Calculated properties

With r²SCAN, we obtain for Ag5 Mg6 Rh1 (Immm) a volume of the conventional unit cell of 418.1 Å³ and a number of atoms in the cell of 24.

Calculations on At1 Cd1 Sb1 (P2_1/m) with r2SCAN+rVV10 yield a volume of the conventional unit cell (6 atoms) of 233.9 Å³.

Calculations on Ag3AsS3Te (R3m) with HSE06 yield a volume of the conventional unit cell (hexagonal axes) of 850.9 Å³, a number of atoms in the cell of 24 and a volume per atom of 35.45 Å³.

Calculations on Na2Pd4TlIn (P4/mmm) with r²SCAN yield a volume of the conventional unit cell of 139.2 Å³, a number of atoms in the cell of 8 and a volume per atom of 17.40 Å³.

Calculations on K (Im-3m) with CHGNet 0.3.0 (machine-learned potential) yield a volume of the conventional unit cell (2 atoms) of 143.6 Å³ and a volume per atom of 71.82 Å³.

With PBE, we obtain for Fe1 Mg1 Sc2 Sn3 (Pnma) a volume of the conventional unit cell of 619.4 Å³ and a number of atoms in the cell of 28.

With LDA, we obtain for rock-salt ScSb a volume of the conventional unit cell (Z = 4) of 189.2 Å³.

Calculations on As1 Mo1 O6 Rb1 (Fddd) with HSE06 yield a volume of the conventional unit cell of 2360 Å³ and a number of formula units Z of 16.

With r²SCAN, we obtain for spinel CdSc2S4 a volume of the conventional unit cell (56 atoms) of 1250 Å³.

With r2SCAN+D4, we obtain for In (Fm-3m) a volume of the conventional unit cell (4 atoms) of 103.1 Å³.

With r²SCAN, we obtain for A15 Ta3Sn a volume of the conventional unit cell of 148.9 Å³, a number of atoms in the cell of 8 and a volume per atom of 18.61 Å³.

With SevenNet-0 (machine-learned potential), we obtain for N1 Ti1 (P-6m2) a volume of the conventional unit cell (2 atoms) of 19.86 Å³ and a volume per atom of 9.932 Å³.

With r2SCAN+rVV10, we obtain for Ga5As3Te3 (Pc) a volume of the conventional unit cell of 576.2 Å³ and a number of atoms in the cell of 22.

Calculations on Co3 Mn4 Pd1 (P4/mmm) with PBEsol yield a volume of the conventional unit cell (8 atoms) of 95.52 Å³.

With r²SCAN, we obtain for Li1 Mg1 O4 Ta1 (Cmcm) a volume of the conventional unit cell of 323.1 Å³ and a number of atoms in the cell of 28.

Calculations on Co1 Ru5 Ta2 (I4/mmm) with LDA yield a volume of the conventional unit cell (16 atoms) of 218.8 Å³.

With r2SCAN+rVV10, we obtain for C6H4B2N2SeCl6 (C2/c) a volume of the conventional unit cell (84 atoms) of 1322 Å³.

Calculations on Mo2 N1 (P-3m1) with PBEsol yield a volume of the conventional unit cell (3 atoms) of 35.72 Å³.

Calculations on BaInO3 (Pm-3m) with PBEsol yield a volume of the conventional unit cell (5 atoms) of 74.34 Å³ and a volume per atom of 14.87 Å³.

With AM05, we obtain for cubic perovskite BaNbO3 a volume of the conventional unit cell (5 atoms) of 68.35 Å³ and a volume per atom of 13.67 Å³.

Calculations on CuBe2GaTe4 (I-4) with HSE06+D3 yield a volume of the conventional unit cell (16 atoms) of 377.0 Å³.

Calculations on rhombohedral LaFeO3 (R-3c) with r2SCAN+U yield a volume of the conventional unit cell (hexagonal axes) of 364.8 Å³ and a number of atoms in the cell of 30.

With r²SCAN, we obtain for Ge1 Nb1 Ni1 (P4/nmm) a volume of the conventional unit cell (Z = 2) of 85.49 Å³.

Calculations on kesterite AgCuZnSnSe4 with r2SCAN+rVV10 yield a volume of the conventional unit cell (16 atoms) of 389.6 Å³.